Calculations on CB electrons in rhombohedral Ba₃Y(BO₃)₃ (space group #148) with HSE06 with spin–orbit coupling yield a Seebeck coefficient at 600 K (doping 1e+18 per cm³) of -668 μV/K, a Seebeck coefficient at 600 K (doping 1e+19 per cm³) of -471 μV/K, a Seebeck coefficient at 600 K (doping 1e+20 per cm³) of -284 μV/K and a Seebeck coefficient at 600 K (doping 1e+21 per cm³) of -119 μV/K. Calculations on rhombohedral LiAuBr₂ (space group #166) with hybrid DFT (HSE06) yield a computed band gap of 3.63 eV. With DFT (r2SCAN), we obtain for rhombohedral Rb₃Zn₂F₈ (space group #166) a magnetisation of 0.050 T and a spin polarisation at Fermi level of -100 %. With DFT (r2SCAN), we obtain for tetragonal CoNi₂Pt (space group #139) a states at Fermi level with spin-orbit coupling of 1.00 per eV per atom and a cohesive energy with spin-orbit coupling of 4.79 eV/atom.